Simulation summary

* MnTi2O5 [Cmcm]: HSE06 modulus of elasticity (HSE06) 182 GPa, shear modulus of elasticity 68.2 GPa, bulk modulus calculated with the HSE06 hybrid functional 183 GPa